Computed values

Crystal; Symmetry; Functional; Result
Ta4Nb5; I4/mmm; PBEsol; unit-cell volume (Z = 2) 316.3 Å³
KNaRuOsO6; No. 186; r²SCAN+rVV10; unit-cell volume (Z = 2) 257.8 Å³
In2AlSb3; No. 65; SevenNet-l3i5 (machine-learned potential); "unit-cell volume 654.7 Å³; number of formula units Z 4; volume per atom 27.28 Å³"
Nb2Mn2FeAl; Cmcm; PBEsol; unit-cell volume (Z = 4) 319.9 Å³
BaTl2; No. 74; HSE06; unit-cell volume (12 atoms) 413.9 Å³
SrRh2H7; No. 139; r2SCAN; unit-cell volume (Z = 2) 202.8 Å³
Mg3Au; No. 165; PBE; "unit-cell volume 488.3 Å³; number of atoms in the cell 24"
NiPtO2; No. 166; r²SCAN+U; unit-cell volume (hexagonal axes, 12 atoms) 130.0 Å³